First-principles data

AlHgLaTe4 (I222, #23) / r2SCAN / cell volume (14 atoms) 454.2 Å³ / volume per atom 32.44 Å³
IrSi2Ti2 (P4/mbm, #127) / N12 / unit cell volume (Z = 2) 142.7 Å³
H-phase AlCTi2 / PBEsol / unit-cell volume (8 atoms) 108.9 Å³
Ba2MnSe4 (Pnma, #62) / r2SCAN+rVV10 / volume of the unit cell (Z = 4) 806.7 Å³
TaNbP2 (Imm2) / PBE / unit cell volume 127.7 Å³ / number of formula units Z 2 / volume per atom 15.97 Å³
Cu2IrMg (P4/mmm, #123) / PET-OMat-S (machine-learned potential) / cell volume 54.49 Å³ / number of atoms in the cell 4
Ag6AlGa3Sr2 (P-6m2, #187) / PBEsol / cell volume 241.7 Å³ / number of formula units Z 1
Ag2SeO4 (silver selenate) (Fd-3m, #227) / r2SCAN / unit cell volume (Z = 8) 761.6 Å³
In4Sb3N (P-43m) / LAK / unit-cell volume 248.3 Å³ / number of formula units Z 1
AuCu5 (P-62m) / r2SCAN / unit-cell volume (6 atoms) 75.36 Å³
Cd2In2O5 (P6_3/mmc, #194) / PBE / volume of the unit cell (18 atoms) 276.1 Å³
CsK4SbTe (P4/mmm, #123) / HSE06+D3 / volume of the unit cell (Z = 1) 275.1 Å³